DFT results

Formula	Space group	Theory	Result
Ti5Sn3	P6_3/mcm, hexagonal	the Boltzmann equation for a metal (on r²SCAN's electron-phonon coupling, with PBEsol's spin-orbit correction)	mean free path of electrons at 300 K in r2SCAN, with any correction for spin-orbit coupling 2.9 nm; phonon-limited resistivity at 300 K in r2SCAN, with any correction for spin-orbit coupling 95.25 μΩ cm; resistivity at 300 K of a square wire 8 nm wide in r2SCAN, with any correction for spin-orbit coupling 66.3 μΩ cm; Drude lifetime of the electrons at 300 K in r2SCAN, with any correction for spin-orbit coupling 12.0 fs; ratio of the highest to the lowest resistivity by direction in r2SCAN, with any correction for spin-orbit coupling 2.56; phonon-limited resistivity at 300 K along the best direction in r2SCAN, with any correction for spin-orbit coupling 56.59 μΩ cm
Pd3Te4	R-3m, rhombohedral	the Boltzmann equation for a metal (on r²SCAN's electron-phonon coupling, with PBEsol's spin-orbit correction)	mean free path of electrons at 300 K in r2SCAN, with any correction for spin-orbit coupling 7.2 nm; phonon-limited resistivity at 300 K in r2SCAN, with any correction for spin-orbit coupling 24.29 μΩ cm; resistivity at 300 K of a square wire 8 nm wide in r2SCAN, with any correction for spin-orbit coupling 35.1 μΩ cm; Drude lifetime of the electrons at 300 K 9.2 fs; ratio of the highest to the lowest resistivity by direction in r2SCAN, with any correction for spin-orbit coupling 2.28; phonon-limited resistivity at 300 K along the best direction in r2SCAN, with any correction for spin-orbit coupling 19.75 μΩ cm